Computed values

Ta6MgC3S6 in C2/m by r2SCAN meta-GGA -> CIE 1976 lightness 60, CIELAB a* 0.00, b* (CIELAB color) -11, CIELAB chroma C* 11
a-InGaZnO4, copper interstitial (Cu_i), mean of the individual site values by r2SCAN meta-GGA (remark: the same calculation in HSE06 failed its lab check; a learned potential made the glass) -> (3+/2+) thermodynamic transition level above the valence band edge -0.04 eV, (2+/+) thermodynamic transition level above the valence band edge 1.09 eV
Al2FeTa in P4/nmm, spin-unpolarized by r2SCAN meta-GGA -> theoretical band gap 0.00 eV
GaAl2Te3 in C2/m, at 300 K by r2SCAN+rVV10 -> frequency ω at which the normalized cumulative κL reaches 50% 38 cm-1, frequency ω at which the normalized cumulative κL reaches 90% 80 cm-1
Tb4HfAl15 in R-3m by r2SCAN meta-GGA -> E_form -0.44 eV per atom
W2TiScC3 in Cm by r2SCAN meta-GGA -> second-order elastic constant C44 149 GPa, second-order elastic constant C55 123 GPa, second-order elastic constant C66 174 GPa, second-order elastic constant C15 61.6 GPa, second-order elastic constant C25 11.6 GPa, second-order elastic constant C35 76.1 GPa
ZnRh4Ca2Ge3 in P-4m2 by r2SCAN meta-GGA -> DOS at the Fermi level 0.38 per eV per atom
Ag2H6N2IBr in Pm by DFT (PBEsol) -> aggregate compressional wave velocity VP 1.980 km s⁻¹, transverse sound velocity vt of the polycrystalline aggregate 1.093 km s⁻¹, ΘD (elastic) 147.6 K
In2TeSe, sheet by DFT-LDA -> mean in-plane stiffness (2D Young's modulus) 49.16 N/m
CaHgCl2 in R-3m by r2SCAN+rVV10 -> average QTAIM atomic volume of Ca 13.0 Å^3, average QTAIM atomic volume of Hg 44.4 Å^3, average QTAIM atomic volume of Cl 33.0 Å^3
SnV2C MAX phase by r2SCAN meta-GGA -> incompressibility K 136 GPa
Cr2FeGe in Ama2 by r2SCAN meta-GGA -> Cr-3d N(EF) per eV per Cr atom 0.50, Fe-3d N(EF) per eV per Fe atom 0.79, Ge-4s N(EF) per eV per Ge atom 0.027, Ge-4p N(EF) per eV per Ge atom 0.15